Computed values

CdPdNiIn (space group #216) was studied in HSE06, where its lowest q = 0 optical phonon frequency ν$_{opt}$ (minus sign if imaginary) equals 110.5 cm-1.